When Au₃La₂Si₃ (Pmmn) is calculated with DFT (r2SCAN), the unit cell volume is 336.2 Å³, the number of atoms in the cell is 16 and the volume per atom is 21.01 Å³.